| Formula | Symmetry | Theory | Result |
|---|---|---|---|
| Li2TaSbO6 | R3 | vdW-DF-cx | unit cell volume (hexagonal axes) 321.3 Å³; number of formula units Z 3 |
| Pd4GeSi3 | P21/m | DFT-PBEsol | unit cell volume 237.8 Å³; number of formula units Z 2 |
| Ni<sub>5</sub>Co<sub>3</sub> | Pmm2, No. 25 | DFT-r2SCAN | unit cell volume (8 atoms) 84.64 Å³ |
| ZnSO<sub>4</sub> | P3<sub>1</sub>21, No. 152 | DFT-PBE | unit cell volume 253.4 Å³; number of formula units Z 3 |
| Ga<sub>3</sub>BN<sub>4</sub> | Cm, No. 8 | DFT-r2SCAN | unit cell volume (16 atoms) 158.9 Å³ |
| Ga<sub>3</sub>PdSr<sub>2</sub> | P6/mmm, No. 191 | DFT-r2SCAN | unit cell volume 306.1 Å³; number of atoms in the cell 12 |
| Zn<sub>4</sub>Pt<sub>2</sub>Mg | P4<sub>2</sub>/mnm, No. 136 | DFT-r2SCAN | unit cell volume (14 atoms) 221.9 Å³ |
| CsCl-type InRh | Pm-3m, No. 221 | DFT-PBEsol | unit cell volume 32.43 Å³; number of atoms in the cell 2; volume per atom 16.22 Å³ |
| Mo<sub>3</sub>TaTe<sub>8</sub> | P-6m2, No. 187 | DFT (LDA) | unit cell volume 296.5 Å³; number of formula units Z 1 |
| LiHg | R-3m | DFT-PBEsol | unit cell volume (hexagonal axes, 6 atoms) 115.4 Å³ |
| beta-Ti | - | DFT (LDA) | unit cell volume 31.59 Å³; number of atoms in the cell 2 |
| GeSiO<sub>4</sub> | Imm2, No. 44 | PET-OMat-S (machine-learned potential) | unit cell volume 460.4 Å³; number of formula units Z 4 |